Simulation summary

r2SCAN+rVV10 run on trigonal KNaPaI6 (P-31c) finished: size of the spin moment per protactinium atom with spin-orbit interaction included = 0.96 Bohr magnetons, total spin moment M_spin with spin–orbit coupling (SOC) = 0.94 μB per formula unit
r2SCAN+U run on tetragonal Bi2NiO6 (P4_2/mnm) finished: size of the spin moment per nickel atom with spin-orbit interaction included = 1.68 Bohr magnetons
r²SCAN run on tetragonal CrPd14Au (P4/mmm) finished: size of the spin moment per chromium atom with spin-orbit interaction included = 3.32 Bohr magnetons, total spin moment M_spin with spin–orbit coupling (SOC) = 0.52 μB per formula unit
r2SCAN+U run on Fe2Pt2O7 (Fd-3m) finished: size of the spin moment per iron atom with spin-orbit interaction included = 4.05 Bohr magnetons
r²SCAN run on rhombohedral FrAmF6 (R-3) finished: size of the spin moment per americium atom with spin-orbit interaction included = 3.61 Bohr magnetons, total spin moment M_spin with spin–orbit coupling (SOC) = 3.86 μB per formula unit
r2SCAN+U run on orthorhombic CuCr2PuO8 (Cmmm) finished: size of the spin moment per copper atom with spin-orbit interaction included = 0.83 Bohr magnetons, size of the spin moment per chromium atom with spin-orbit interaction included = 1.97 Bohr magnetons, size of the spin moment per plutonium atom with spin-orbit interaction included = 2.29 Bohr magnetons, total spin moment M_spin with spin–orbit coupling (SOC) = 4.92 μB per formula unit
r2SCAN+U run on rhombohedral Sc6PuO12 (R-3) finished: size of the spin moment per plutonium atom with spin-orbit interaction included = 1.90 Bohr magnetons, total spin moment M_spin with spin–orbit coupling (SOC) = 1.88 μB per formula unit
r2SCAN+rVV10 run on orthorhombic AgPb2NpS5 (Cmc2_1) finished: size of the spin moment per neptunium atom with spin-orbit interaction included = 2.21 Bohr magnetons, total spin moment M_spin with spin–orbit coupling (SOC) = 1.88 μB per formula unit
r²SCAN run on tetragonal Co3NiPt12 (P4/mmm) finished: size of the spin moment per cobalt atom with spin-orbit interaction included = 2.28 Bohr magnetons, size of the spin moment per nickel atom with spin-orbit interaction included = 0.91 Bohr magnetons, size of the spin moment per platinum atom with spin-orbit interaction included = 0.25 Bohr magnetons, total spin moment M_spin with spin–orbit coupling (SOC) = 10.38 μB per formula unit
r²SCAN run on cubic TiVRuSn (F-43m) finished: size of the spin moment per vanadium atom with spin-orbit interaction included = 2.37 Bohr magnetons, total spin moment M_spin with spin–orbit coupling (SOC) = 2.99 μB per formula unit
r2SCAN+U run on monoclinic Y2CoPtO6 (P2_1/c) finished: size of the spin moment per cobalt atom with spin-orbit interaction included = 2.56 Bohr magnetons, total spin moment M_spin with spin–orbit coupling (SOC) = 2.99 μB per formula unit
r2SCAN+rVV10 run on Fr2NaCmBr6 (Fm-3m) finished: abs(m_s) on Cm (SOC) = 6.56 Bohr magnetons, total spin moment M_spin with spin–orbit coupling (SOC) = 6.84 μB per formula unit
r2SCAN+rVV10 run on monoclinic platinum(IV) sulfate (P2_1/c) finished: size of the spin moment per platinum atom with spin-orbit interaction included = 0.18 Bohr magnetons, total spin moment M_spin with spin–orbit coupling (SOC) = 0.92 μB per formula unit
r²SCAN run on Bi4CrS7 (C2/m) finished: size of the spin moment per chromium atom with spin-orbit interaction included = 3.32 Bohr magnetons, total spin moment M_spin with spin–orbit coupling (SOC) = 3.87 μB per formula unit
r²SCAN run on hexagonal Pa2AgAl3 (P6_3/mmc) finished: size of the spin moment per protactinium atom with spin-orbit interaction included = 0.35 Bohr magnetons
r2SCAN+U run on Pb2Cu(PO4)2 (C2/m) finished: size of the spin moment per copper atom with spin-orbit interaction included = 0.72 Bohr magnetons
r²SCAN run on monoclinic EuHfSi2O7 (C2) finished: size of the spin moment per europium atom with spin-orbit interaction included = 6.64 Bohr magnetons, total spin moment M_spin with spin–orbit coupling (SOC) = 6.98 μB per formula unit
r²SCAN run on tetragonal Ti3Au2Al (P4/mmm) finished: size of the spin moment per titanium atom with spin-orbit interaction included = 0.77 Bohr magnetons, total spin moment M_spin with spin–orbit coupling (SOC) = 0.80 μB per formula unit
r²SCAN run on rhombohedral Na3PtPu3S8 (R-3m) finished: size of the spin moment per plutonium atom with spin-orbit interaction included = 4.51 Bohr magnetons, total spin moment M_spin with spin–orbit coupling (SOC) = 14.54 μB per formula unit
r2SCAN+U run on orthorhombic U2Ta6O19 (Cmcm) finished: size of the spin moment per uranium atom with spin-orbit interaction included = 1.57 Bohr magnetons, total spin moment M_spin with spin–orbit coupling (SOC) = 3.78 μB per formula unit
r2SCAN+rVV10 run on monoclinic NpO2Br (P2_1/m) finished: size of the spin moment per neptunium atom with spin-orbit interaction included = 1.60 Bohr magnetons
r2SCAN+rVV10 run on monoclinic K2Pa2PuTe6 (C2/m) finished: size of the spin moment per protactinium atom with spin-orbit interaction included = 1.11 Bohr magnetons, size of the spin moment per plutonium atom with spin-orbit interaction included = 5.03 Bohr magnetons, total spin moment M_spin with spin–orbit coupling (SOC) = 7.69 μB per formula unit
r²SCAN run on CuMgPuSe3 (P21/m) finished: size of the spin moment per plutonium atom with spin-orbit interaction included = 4.69 Bohr magnetons, total spin moment M_spin with spin–orbit coupling (SOC) = 4.86 μB per formula unit
r2SCAN+rVV10 run on monoclinic GdBiI6 (C2) finished: size of the spin moment per gadolinium atom with spin-orbit interaction included = 6.98 Bohr magnetons, total spin moment M_spin with spin–orbit coupling (SOC) = 6.98 μB per formula unit